We ran r²SCAN on Sc(IO3)(SeO3) (P3) (window: 700 1400) and found that its position of the strongest Raman peak between 700 and 1400 cm⁻¹ is 783 cm⁻¹, its scattering efficiency S of the strongest band at Raman shifts from 700 to 1400 cm⁻¹ is 253.8 10⁻⁹ per cm and steradian, its total Raman scattering efficiency in the 700–1400 cm⁻¹ range (excluding LO modes) is 699.5 10⁻⁹ per cm and steradian, its contribution of the strongest Raman mode between 700 and 1400 cm⁻¹ to the total peak area above 50 cm⁻¹ (without longitudinal optical modes) is 15 % and its ω<sub>max</sub>(Γ) without LO-TO splitting is 883 cm⁻¹.